Calculated properties

Compound & Symmetry & Method & RI & Optical birefringence & experiment \\
\hline
barium oxide (BaO) & P4/nmm, #129 & r²SCAN, of the electrons alone, at long wavelengths & 2.070 & 0.147 & BaO (Fm-3m): refractive index 1.98 (at 589 nm, made by fusion) \\
AcOBr & P4/nmm & PBEsol, of the electrons alone, at long wavelengths & 2.136 & 0.029 & - \\